Calculated properties

TiCuAl (Amm2, no. 38)
functional: r2SCAN
net moment: 1.27 μB/formula unit

Mn2OsSn (F-43m, no. 216)
functional: r2SCAN
remark: another spin order may be lower
net moment: 8.00 μB/formula unit

Sr3LaMnCrO8 (Amm2, no. 38)
functional: r²SCAN+U
net moment: 0.00 μB/formula unit

TlLa4Se3 (I4/mmm, no. 139)
functional: PBEsol
net moment: 0.00 μB/formula unit

Mn4Co2PbSi (P-4m2, no. 115)
functional: r2SCAN
remark: another spin order may be lower
net moment: 14.79 μB/formula unit

Mg4Rh2CoAu (R-3m, no. 166)
functional: mBEEF
remark: another spin order may be lower
net moment: 1.07 μB/formula unit

Rb2MnNiF8 (P21/c, no. 14)
functional: r2SCAN
remark: another spin order may be lower
net moment: 5.00 μB/formula unit

Nb3Ir (Pm-3n)
functional: r2SCAN
net moment: 0.00 μB/formula unit

Gd3Ag3Si2Ge (P-62m, no. 189)
functional: r2SCAN
remark: other calculations of this phase find no net moment
net moment: 21.19 μB/formula unit

UPb (I41/amd)
functional: r2SCAN
net moment: 0.00 μB/formula unit

Eu4CdSTe4 (R3m)
functional: HSE06
remark: another spin order may be lower
net moment: 28.0 μB/formula unit

Na2InRhCl6 (R3, no. 146)
functional: r²SCAN+D3(BJ)
remark: another spin order may be lower
net moment: 2.0 μB/formula unit